First-principles data

iridium(IV) sulfide (space group #62), F substitutional on S (F<sub>S</sub>), 4c site (0.49, 0.25, 0.72) by r2SCAN with HSE06 band edges -> unpaired electron count at charge +1 0.00, unpaired electron count at charge 0 1, unpaired electron count at charge -1 0.00
distorted perovskite calcium hafnium sulfide, interstitial Hf (Hf<sub>i</sub>) by r2SCAN with HSE06 band edges (remark: further charges may be stable) -> unpaired electron count at charge +4 0.00, unpaired electron count at charge +3 1, unpaired electron count at charge +1 1, unpaired electron count at charge 0 0.00
TaLaBa<sub>2</sub>O<sub>6</sub> (space group #12), K substitutional on Ba (K<sub>Ba</sub>) by r2SCAN with HSE06 band edges -> unpaired electron count at charge +1 0.00, unpaired electron count at charge 0 1, unpaired electron count at charge -1 0.00
Al<sub>3</sub>InAs<sub>4</sub> (space group #215), Mg substitutional on Al (Mg<sub>Al</sub>) by r2SCAN with HSE06 band edges -> unpaired electron count at charge 0 1, unpaired electron count at charge -1 0.00
defect chalcopyrite ZnGa2Se4 (space group I-4), interstitial Ga by r2SCAN with HSE06 band edges -> unpaired electron count at charge +3 0.00, unpaired electron count at charge +1 0.00, unpaired electron count at charge 0 1
Ga<sub>2</sub>MgGeN<sub>4</sub> (space group #121), vacancy on the Mg sublattice (V<sub>Mg</sub>) by r2SCAN with HSE06 band edges -> unpaired electron count at charge -1 1, unpaired electron count at charge -2 0.00
Sr<sub>7</sub>HfB<sub>6</sub>O<sub>18</sub> (space group #148), Be substitutional on B (Be<sub>B</sub>) by r2SCAN with HSE06 band edges -> unpaired electron count at charge +1 0.00, unpaired electron count at charge 0 1, unpaired electron count at charge -1 0.00
Al<sub>2</sub>BiSe<sub>4</sub> (space group #126), Cl substitutional on Se (Cl<sub>Se</sub>) by r2SCAN+rVV10 with HSE06 band edges -> unpaired electron count at charge +1 0.00, unpaired electron count at charge 0 1, unpaired electron count at charge -1 0.00
c-indium(III) oxide, interstitial O (O<sub>i</sub>) by r2SCAN with HSE06 band edges -> unpaired electron count at charge +2 0.00, unpaired electron count at charge +1 1, unpaired electron count at charge 0 0.00, unpaired electron count at charge -2 0.00
Ti<sub>2</sub>Sr<sub>5</sub>N<sub>6</sub> (space group #15), Li substitutional on Sr (Li<sub>Sr</sub>), at (0.04, 0.24, 0.0), Wyckoff 8f by r2SCAN with HSE06 band edges (remark: further charges may be stable) -> unpaired electron count at charge 0 1, unpaired electron count at charge -1 0.00
alpha-Al2O3 (space group R-3c), Rh on Al's site by r2SCAN with HSE06 band edges (remark: further charges may be stable) -> unpaired electron count at charge -4 0.00
La2NBr2F (space group Ibam), Zr on La's site by r2SCAN with HSE06 band edges (remark: further charges may be stable) -> unpaired electron count at charge +1 0.00, unpaired electron count at charge 0 1
Li4Ca2MgSi2N6 (space group C2/m), C on N's site, site 4i at 0.38 0 0.69 by r2SCAN with HSE06 band edges -> unpaired electron count at charge +1 2, unpaired electron count at charge 0 1, unpaired electron count at charge -1 0.00
YRbS<sub>2</sub> (space group #166), interstitial Y (Y<sub>i</sub>) by r2SCAN+rVV10 with HSE06 band edges (remark: further charges may be stable) -> unpaired electron count at charge +3 0.00, unpaired electron count at charge +2 1, unpaired electron count at charge 0 3
Mo<sub>2</sub>ZnO<sub>7</sub> (space group #4), Co substitutional on Zn (Co<sub>Zn</sub>) by r2SCAN with HSE06 band edges -> unpaired electron count at charge +3 4, unpaired electron count at charge 0 3, unpaired electron count at charge -1 2
sillimanite (Al2SiO5) (space group Pnma), B on Si's site by r2SCAN with HSE06 band edges (remark: further charges may be stable) -> unpaired electron count at charge 0 1, unpaired electron count at charge -1 0.00
AlZn<sub>2</sub>AgTe<sub>4</sub> (space group #121), Mn substitutional on Zn (Mn<sub>Zn</sub>) by r2SCAN+rVV10 with HSE06 band edges -> unpaired electron count at charge 0 5
BiAc<sub>2</sub>Rb<sub>3</sub>S<sub>6</sub> (space group #12), Ni substitutional on Bi (Ni<sub>Bi</sub>) by r2SCAN+rVV10 with HSE06 band edges -> unpaired electron count at charge +3 4, unpaired electron count at charge +1 0.00, unpaired electron count at charge -1 2, unpaired electron count at charge -2 1, unpaired electron count at charge -3 0.00
thorium nitride bromide (space group #129), Br-on-N antisite (Br<sub>N</sub>) by r2SCAN+rVV10 with HSE06 band edges (remark: further charges may be stable) -> unpaired electron count at charge +2 0.00, unpaired electron count at charge +1 1
KBaYSi2O7 (space group P21/c), Zr on Y's site by r2SCAN with HSE06 band edges -> unpaired electron count at charge +1 0.00, unpaired electron count at charge 0 1
clinopyroxene magnesium metagermanate, Cl substitutional on O (Cl<sub>O</sub>), at (0.12, 0.26, 0.12), Wyckoff 8f by r2SCAN with HSE06 band edges -> unpaired electron count at charge +1 0.00, unpaired electron count at charge 0 1, unpaired electron count at charge -1 0.00
α-zinc diphosphide, vacancy on the Zn sublattice (V<sub>Zn</sub>) by r2SCAN with HSE06 band edges (remark: further charges may be stable) -> unpaired electron count at charge 0 2, unpaired electron count at charge -1 1, unpaired electron count at charge -2 0.00
1T-PtS2 (space group P-3m1), Eu on Pt's site by r2SCAN+rVV10 with HSE06 band edges (remark: further charges may be stable) -> unpaired electron count at charge -2 7
stannite Cu2ZnSiS4 (space group I-42m), S vacancy by r2SCAN with HSE06 band edges -> unpaired electron count at charge +2 0.00, unpaired electron count at charge 0 0.00, unpaired electron count at charge -1 1, unpaired electron count at charge -2 0.00
K<sub>3</sub>B<sub>6</sub>O<sub>10</sub>Br (space group #160), Be substitutional on B (Be<sub>B</sub>), 9b (0.25, 0.75, 0.34) by r2SCAN with HSE06 band edges (remark: further charges may be stable) -> unpaired electron count at charge 0 1, unpaired electron count at charge -1 0.00
TaLi<sub>5</sub>O<sub>5</sub> (space group #12), interstitial Ta (Ta<sub>i</sub>) by r2SCAN with HSE06 band edges (remark: further charges may be stable) -> unpaired electron count at charge +5 0.00, unpaired electron count at charge +4 1, unpaired electron count at charge +3 0.00, unpaired electron count at charge +2 1
La<sub>2</sub>SrO<sub>4</sub> (space group #227), interstitial Sr (Sr<sub>i</sub>) by r2SCAN with HSE06 band edges (remark: further charges may be stable) -> unpaired electron count at charge +2 0.00, unpaired electron count at charge +1 1
CsKZrS3 (space group C2/c), N on S's site, site 8f at 0.22 0.04 0.5 by r2SCAN+rVV10 with HSE06 band edges -> unpaired electron count at charge +3 0.00, unpaired electron count at charge +2 1, unpaired electron count at charge +1 0.00, unpaired electron count at charge 0 1, unpaired electron count at charge -1 0.00
Hg3CdS4 (space group I-42m), S on Hg's site, site 2a at 0 0 0 by r2SCAN+rVV10 with HSE06 band edges (remark: further charges may be stable) -> unpaired electron count at charge +2 0.00, unpaired electron count at charge +1 1, unpaired electron count at charge 0 0.00
MgCa<sub>4</sub>Si<sub>2</sub>N<sub>6</sub> (space group #70), C substitutional on N (C<sub>N</sub>), at (0.12, 0.49, 0.12), Wyckoff 16f by r2SCAN with HSE06 band edges (remark: further charges may be stable) -> unpaired electron count at charge 0 1, unpaired electron count at charge -1 0.00
perovskite TmLaO<sub>3</sub>, interstitial O (O<sub>i</sub>) by r2SCAN with HSE06 band edges -> unpaired electron count at charge +2 0.00, unpaired electron count at charge +1 1, unpaired electron count at charge 0 0.00, unpaired electron count at charge -2 0.00
ScYRb<sub>2</sub>Te<sub>4</sub> (space group #10), Mn substitutional on Sc (Mn<sub>Sc</sub>) by r2SCAN+rVV10 with HSE06 band edges -> unpaired electron count at charge +1 3, unpaired electron count at charge 0 4, unpaired electron count at charge -1 5